* Y₃ZrO (Pm3̄m, #221): r²SCAN unit-cell volume 116.6 Å³, number of atoms in the cell 5, volume per atom 23.33 Å³
* SrBe(OH)₄ (C2, #5): r²SCAN+rVV10 volume of the conventional unit cell (20 atoms) 174.8 Å³, volume per atom 8.740 Å³
* CuGaO₃ (C2/m, #12): r²SCAN conventional cell volume (Z = 8) 428.8 Å³, volume per atom 10.72 Å³
* LaRhC2 (Amm2): HSE06 volume of the conventional unit cell 118.9 Å³, number of formula units Z 2
* Sr2ZrHfO6 (P4/mcc): MACE-MPA-0+D3(BJ) (machine-learned potential) cell volume 278.6 Å³, number of formula units Z 2, volume per atom 13.93 Å³
* WTiSe₃Te (P3m1, #156): r²SCAN+D3(BJ) unit-cell volume 267.5 Å³, number of atoms in the cell 12
* Hf₅In₃ (Cmmm, #65): HSE06 volume of the unit cell (16 atoms) 350.1 Å³
* Ca₃Ga₂O₆ (I4/mmm, #139): LDA cell volume (22 atoms) 262.3 Å³, volume per atom 11.92 Å³